rVV10 gives Hf2TiSe5S in Cm, monoclinic a maximum zone-centre vibrational frequency of the computational cell of 297.1 cm-1.